Task: estimate the DFT (PBEsol) result for the (100) surface of Pt5Al (C2/m) (17.2 Å film).
Answer: density of states within about 0.2 eV of the Fermi energy 0.817 states/eV per atom

Task: estimate the DFT (r2SCAN) result for the (001) surface of Mg3TaRh4 (Pmmm) (ending in Mg over Rh and, on the other side, ending in MgRh over Mg).
Answer: average surface energy 1.63 J/m² and mean direction-averaged surface stress (tensile positive) 1.0 N/m

Q: What does r2SCAN+rVV10 give for Ar(111) grown on InGaO3(0001)?
A: The work of separation is 0.124 J/m², the closest atomic contact across the interface is 3.40 angstrom and the interface dipole is -0.210 eV.

Task: estimate the r2SCAN+rVV10 result for Ti0.42Al0.29Hf0.29O1.855 glass (remark: a learned potential made the glass).
Answer: harmonic heat capacity at 100 K 0.164 J g⁻¹ K⁻¹, harmonic heat capacity at 150 K 0.265 J g⁻¹ K⁻¹, harmonic heat capacity at 200 K 0.349 J g⁻¹ K⁻¹, harmonic heat capacity at 250 K 0.414 J g⁻¹ K⁻¹, harmonic heat capacity at room temperature 0.463 J g⁻¹ K⁻¹ and harmonic heat capacity at 400 K 0.528 J g⁻¹ K⁻¹

Task: estimate the r2SCAN+rVV10 result for monoclinic Rb3NpCl7 (No. 8).
Answer: formation energy per atom -2.27 eV atom⁻¹

Q: What does DFT (r2SCAN) give for Hf3ScGe4Sb4 (Pmm2)?
A: The theoretical density is 9.018 g/cm³ and the mean nearest-neighbour (NN) spacing is 2.830 angstrom.

Task: estimate the DFT (r2SCAN) result for ScRuSbO6 (P42nm).
Answer: G-modulus 100 GPa, Young's modulus E 261 GPa, Poisson's ratio 0.30, theoretical density 5.86 g/cm³, bulk modulus of elasticity 215 GPa and elastic anisotropy (universal index) 1.5

Task: estimate the DFT (r2SCAN) result for tetragonal Mg4Pd5Bi (No. 123).
Answer: CIELAB lightness L* 83, CIELAB a* (+ red, − green) 2, b* 7 and CIELAB chroma C* 7

Q: What does DFT (r2SCAN) give for tetragonal VMo2B2 (No. 127)?
A: The Im ε_inter at ħω = 0.5 eV is 75, the Im ε_inter at ħω = 0.75 eV is 49, the Im ε_inter at ħω = 1 eV is 44, the Im ε_inter at ħω = 1.25 eV is 39, the Im ε_inter at ħω = 1.5 eV is 32 and the Im ε_inter at ħω = 2 eV is 27.

Q: What does r2SCAN+rVV10 give for monoclinic NiSe4 (No. 14)?
A: The 3d orbital population per Ni atom (occupied states) is 8.6, the band center ε_3d − E_F of occupied Ni states is -2.59 eV, the 4p orbital population per Se atom (occupied states) is 4.2 and the band center ε_4p − E_F of occupied Se states is -3.44 eV.

Task: estimate the r2SCAN+rVV10 result for monoclinic MnSb2Te4 (No. 12).
Answer: NN Mn–Te separation 2.79 angstrom and NN Sb–Te separation 2.84 angstrom

Task: estimate the r2SCAN+rVV10 result for R-3m PtCoO2(0001) on Fm-3m AgCl(111) (remark: this method failed a lab check: work of separation).
Answer: work of separation 2.15 J/m²

Task: estimate the r2SCAN with HSE06 band edges result for Tb on Mg's site in Mg4P6N12S (I-43m).
Answer: E_ZPL (hole capture, initial charge 0) 5.27 eV, d_FC (hole capture, initial charge state 0) 1.06 eV, mean phonon energy E_ph for capture of a hole by the 0 charge state 53 meV, Huang–Rhys factor S (lower bound, hole capture, q = 0) 20.1, ΔE_b (classical, nonradiative hole capture, q = 0) 4.18 eV and free-to-bound emission peak (radiative hole capture, initial q = 0) 4.21 eV

Q: What does r2SCAN with HSE06 band edges give for Ti_Al in B1 AlN?
A: The (+/0) defect level above the top of the valence band is 2.86 eV, the (+/0) defect level below the bottom of the conduction band is 3.20 eV, the (0/-) defect level above the top of the valence band is 4.06 eV, the (0/-) defect level below the bottom of the conduction band is 2.00 eV, the (-/2-) defect level above the top of the valence band is 5.17 eV and the (-/2-) defect level below the bottom of the conduction band is 0.89 eV.

Task: estimate the DFT (r2SCAN) result for orthorhombic CaPt(101) (No. 63).
Answer: E_vac − E_F 3.73 eV

Q: What does DFT (r2SCAN) give for tetragonal FePt4 (No. 87)?
A: The B_0 is 247 GPa.

Q: What does r2SCAN+rVV10 give for orthorhombic Sr3SnN (No. 65)?
A: The real permittivity ε′ at 633 nm is 10 and the ε_2 at 633 nm is 9.7.

Task: estimate the DFT (r2SCAN) result for orthorhombic Ag2SbAsS4 (No. 74).
Answer: band center ε_4s − E_F of occupied As states -11.00 eV, 4p orbital population per As atom (occupied states) 2.5, 3p orbital population per S atom (occupied states) 4.7 and band center ε_3p − E_F of occupied S states -3.99 eV

Q: What does DFT (r2SCAN) give for orthorhombic SrZnIn4 (No. 63)?
A: The average Bader charge of Sr is 1.34 e, the average Bader charge of Zn is -0.31 e and the average Bader charge of In is -0.26 e.

Q: What does SCAN+rVV10 give for trigonal Ti3Ru2Cu (No. 164) (remark: doubtful: it includes the strain energy of another functional's geometry)?
A: The formation energy per atom is -0.64 eV atom⁻¹.

Task: estimate the DFT (r2SCAN) result for monoclinic Ti4TaIr (No. 12).
Answer: stiffness matrix element C44 73.7 GPa, stiffness matrix element C55 61.3 GPa, stiffness matrix element C66 68.6 GPa, stiffness matrix element C15 9.2 GPa, stiffness matrix element C25 3.1 GPa and stiffness matrix element C35 -7.1 GPa

Task: estimate the r2SCAN+rVV10 result for Cs2Ag2ZrTe4 (C222).
Answer: mean on-site interatomic force constant (IFC) for Cs 23 N/m, mean on-site interatomic force constant (IFC) for Ag 52 N/m, mean on-site interatomic force constant (IFC) for Zr 211 N/m and mean on-site interatomic force constant (IFC) for Te 94 N/m

Q: What does PBE0 give for Ga_Zr–Ta_Zr in monoclinic ZrO2 (remark: some electrons of Ga_Zr–Ta_Zr(-3) may be the host's own)?
A: The metastable (2-/3-) defect level above the top of the valence band is 5.54 eV.

Task: estimate the HSE06+SOC result for CuHgInTe3 (Cm).
Answer: intrinsic carrier concentration n_i at room temperature 1.8e+15 per cm³, intrinsic carrier concentration n_i at T = 600 K 1.7e+17 per cm³ and intrinsic carrier concentration n_i at T = 900 K 1.1e+18 per cm³

Task: estimate the DFT (r2SCAN) result for tetragonal Sr2Ir4AlSi3(001) (No. 115) (terminated by a half layer of Sr over Ir).
Answer: E_vac − E_F 2.47 eV

Task: estimate the hybrid DFT (HSE06) result for monoclinic Ir3Zn7(110) (No. 12) (14.7 Å film).
Answer: E_vac − E_F 4.22 eV

Task: estimate the DFT (r2SCAN) result for B_N (site 2 of 2) in rhombohedral Ti7C3N4 (No. 166) (8.33% B).
Answer: unit cell dimension a 3.030 angstrom, cell parameter along the c axis 51.92 angstrom, doped-site bond distance d_avg, averaged over the 6 nearest neighbours 2.176 angstrom and change in cell volume per atom 0.824 %

Q: What does DFT (r2SCAN) give for tetragonal Y5Au4Ga (No. 123)?
A: The bare Drude plasma energy is 4.37 eV, the lowest of the three principal unscreened plasma energies is 3.56 eV, the lowest plasmon energy is 12.34 eV, the negative of the ratio of the real to the imaginary part of the permittivity at 633 nm is 0.30, the solar absorptance of an opaque sample is 40 % and the daylight transmission at 10 nm thickness is 38 %.

Q: What does optB86b-vdW give for orthorhombic TiIr (No. 65) (remark: without LO-TO splitting)?
A: The ω_max(Γ) is 300 cm^-1.

Q: What does DFT (r2SCAN) give for the (10-10) surface of MoNiP (P-62m) (ending in Mo over P)?
A: The surface energy per unit area is 2.21 J/m².

Q: What does DFT (r2SCAN) give for AgRhS2 (P63/mmc)?
A: The size of the S NMR quadrupolar coupling C_Q is 3.15 MHz and the highest S NQR frequency is 1.57 MHz.

Q: What does DFT (r2SCAN) give for orthorhombic HfZr2Ni2AuZn3 (No. 38)?
A: The worst-axis ρ_0λ is 31.2 ×10⁻¹⁶ Ω m².